- tetragonal Zn₄NiAu in P4/mmm, in the unit cell of Pt₄NiAu: HSE06 lowest zone-center optical phonon frequency (negative if imaginary) 32.16 cm-1
- tetragonal Cd₄S₃Se in I4/mmm: PBEsol lowest zone-center optical phonon frequency (negative if imaginary) 48.38 cm-1
- tetragonal MgAg₂Cu in I4/mmm: PBEsol lowest zone-center optical phonon frequency (negative if imaginary) 93.27 cm-1
- TiMnCoSn in F-43m, +1.5% biaxial strain in the (001) plane: r2SCAN lowest zone-center optical phonon frequency (negative if imaginary) 217.2 cm-1